formula & symmetry & theory & result \\
\hline
O₃PtSr & #63 & PET-OMat-S+D3(BJ) (machine-learned potential) & unit cell volume 251.5 Å³; number of formula units Z 4 \\
Cd₂Te₃Zn & #36 & r2SCAN meta-GGA & unit cell volume (24 atoms) 788.9 Å³ \\
Bi₂PbS₂Te₂ & #166 & DFT-LDA & unit cell volume (hexagonal axes, Z = 3) 606.0 Å³ \\
graphite (C) & P63/mmc & DFT-LDA & unit cell volume 34.30 Å³; number of atoms in the cell 4 \\
CaCu2GeSe4 & I-4 & PET-OMat-S (machine-learned potential) & unit cell volume 402.3 Å³; number of atoms in the cell 16 \\
RaYAgTe3 & Cmcm & r2SCAN+rVV10 & unit cell volume 794.2 Å³; number of atoms in the cell 24 \\
L1₂-ordered AgPt₃ & - & r2SCAN meta-GGA & unit cell volume (Z = 1) 62.50 Å³ \\
CdCsNaS₄Sn & #82 & SCAN & unit cell volume 460.3 Å³; number of atoms in the cell 16 \\